Simulation summary

* RuPSe [P21/c], +1.5% biaxial strain in the (001) plane: DFT-PBEsol (remark: without LO-TO splitting) highest Γ-point phonon frequency 374 1/cm
* CaRhSi5 [No. 123]: DFT-HSE06 enthalpy of formation -0.14 eV atom⁻¹